Calculated properties

r2SCAN+rVV10 with HSE06 band edges run on SrMg(100) deposited on Cu2ZnSnSe4(100) (remark: this method failed a lab check: a barrier's change between two metals on one substrate) finished: electron Schottky barrier = 0.18 eV, hole Schottky barrier = 0.58 eV
r2SCAN with HSE06 band edges run on CdSe(000-1)–TiN interface (remark: this method failed a lab check: a barrier's change between two contacts on one III–V crystal; this method failed a lab check: a barrier's change between two nitrides or other such compounds on Si or Ge) finished: electron Schottky barrier = 0.663 eV, hole Schottky barrier = 0.752 eV
r2SCAN with HSE06 band edges run on Si(110)–YRh5 interface (remark: this method failed its lab check) finished: electron Schottky barrier = 0.46 eV, hole Schottky barrier = 0.66 eV
DFT-r2SCAN run on Si(111)/NiSi(101) heterointerface with Sb atoms occupying Si sites, 1.95×10¹⁴ atoms/cm² (remark: an idealized interface; this method failed its lab check) finished: ΦBn = 0.41 eV, φB,p = 0.37 eV
r2SCAN+rVV10 with HSE06 band edges run on C2/m Ni3Sn4(20-1) on Cmcm CaSO4(100) (remark: this method failed a lab check: a barrier's change between two metals on one substrate) finished: electron Schottky barrier = 3.43 eV, hole Schottky barrier = 4.78 eV
r2SCAN+rVV10 with HSE06 band edges run on Sr(0001) deposited on KCl(100) (remark: this method failed a lab check: a barrier's change between two metals on one substrate) finished: electron Schottky barrier = 0.724 eV, hole Schottky barrier = 5.87 eV
r2SCAN+rVV10 with HSE06 band edges run on scheelite-type CaMoO4(112) covered by CuPd(110) finished: electron Schottky barrier = 1.08 eV
r2SCAN+rVV10 with HSE06 band edges run on Pt(111) on NaTaO3(120) (orthorhombic perovskite structure) finished: electron Schottky barrier = 1.18 eV
r2SCAN+rVV10 with HSE06 band edges run on YCu5(10-10) deposited on HfO2(010) [Pbca] (remark: this method failed a lab check: a barrier's change between two metals on one substrate) finished: electron Schottky barrier = 1.18 eV, hole Schottky barrier = 4.83 eV
r2SCAN+rVV10 with HSE06 band edges run on YAg(100) deposited on RuS2(100) (remark: this method failed a lab check: a barrier's change between two metals on one substrate) finished: electron Schottky barrier = 0.207 eV, hole Schottky barrier = 1.54 eV
r2SCAN+rVV10 with HSE06 band edges run on Pnma ZrPtGe(001) on R-3m Ba2NF(0001) (remark: this method failed a lab check: a barrier's change between two metals on one substrate) finished: electron Schottky barrier = 1.21 eV, hole Schottky barrier = 0.63 eV
r2SCAN+rVV10 with HSE06 band edges run on Pm-3m NbRh3(100) on Fd-3m ZnGa2O4(100) (remark: this method failed a lab check: a barrier's change between two metals on one substrate) finished: electron Schottky barrier = 0.701 eV, hole Schottky barrier = 3.72 eV
r2SCAN+rVV10 with HSE06 band edges run on Rh(111) on CdF2(111) (fluorite structure) finished: electron Schottky barrier = 0.85 eV
r2SCAN with HSE06 band edges run on NbCrN on CdZnTe2(001) (remark: this method failed its lab check) finished: electron Schottky barrier = 0.35 eV, hole Schottky barrier = 1.12 eV
r2SCAN with hybrid band edges run on a-Hf0.8Al0.2O1.9/Si3Ge interface (remark: a learned potential made the glass; this method failed its lab check) finished: conduction-band offset ΔEc (Hf0.8Al0.2O1.9 relative to Si3Ge) = 1.538 eV, valence-band offset ΔEv (barrier for holes) = 3.936 eV
r2SCAN+rVV10 with HSE06 band edges run on monolayer WS2/PtTe (remark: this method failed a lab check: a barrier's change between two contacts, against spectra) finished: electron Schottky barrier = 1.018 eV, hole Schottky barrier = 1.049 eV